Computed values

| formula | space group | method | result |
|---|---|---|---|
| tetragonal Mg<sub>24</sub>CdZn<sub>4</sub>Ni<sub>3</sub>O<sub>32</sub> | I4/mmm, tetragonal | r²SCAN+U | atomic volume 9.5 A^3/atom |
| LiSr2Al(CN2)4 | C2/c | DFT-r2SCAN | effective electron mass m*<sub>e</sub> (∥ [101]) 0.54 m_0; effective electron mass m*<sub>e</sub> (∥ [10−1]) 0.88 m_0; effective electron mass in the b direction 2.0 m_0 |
| tetragonal CoPt(100) deposited on monoclinic PbTi<sub>3</sub>O<sub>7</sub>(100) | - | r²SCAN+rVV10 | shortest nearest-neighbour distance across the interface 1.94 Å; interface dipole Δ 1.50 eV |
| BaSrW2O2N4 | Pc | r²SCANh | calculated min. direct gap 1.93 eV; bandgap calculated with spin–orbit coupling (SOC) 1.90 eV; crystallographic density D<sub>x</sub> 8.24 g/cc; energy relative to the most stable decomposition products 22 meV/atom |